Ac₂OTe₂ (Ibam) was studied in r2SCAN+rVV10, where its per-atom electron population of the occupied Te(5s) states equals 1.6, its occupied Te 5s band centre relative to the VBM equals -10.00 eV, its per-atom electron population of the occupied Te(5p) states equals 4.4 and its occupied Te 5p band centre relative to the VBM equals -1.55 eV.